Simulation summary

r2SCAN+U run on Cr₂B₃O₈ (#24) finished: crystal density = 4.34 g/cc, decomposition energy (negative if stable) = 193 meV atom⁻¹
r2SCAN+D4 run on AuI₂Br (#2) finished: crystal density = 6.18 g/cc
GGA-PBEsol run on BaPd₂In₂ (#129) finished: crystal density = 8.02 g/cc, density of states at the Fermi level = 0.60 per eV per atom
r2SCAN+U run on HgNiF₆ (#166) finished: crystal density = 6.71 g/cc
r2SCAN+rVV10 run on Rb₂Sn₂Po₇ (#127) finished: crystal density = 6.65 g/cc, cohesion energy = 2.70 eV atom⁻¹
r²SCAN run on B2 ScMg (Pm-3m) finished: crystal density = 2.47 g/cc, decomposition energy (negative if stable) = -3 meV atom⁻¹, cohesion energy = 2.91 eV atom⁻¹, density of states at the Fermi level = 1.01 per eV per atom
r2SCAN+rVV10 run on GeH2·NH3·H2O (P21/c) finished: crystal density = 1.90 g/cc, decomposition energy (negative if stable) = 44 meV atom⁻¹, cohesion energy = 3.24 eV atom⁻¹
r²SCAN run on Na₂PbO₃ (sodium metaplumbate) (#15) finished: crystal density = 6.56 g/cc, decomposition energy (negative if stable) = 41 meV atom⁻¹, cohesion energy = 3.70 eV atom⁻¹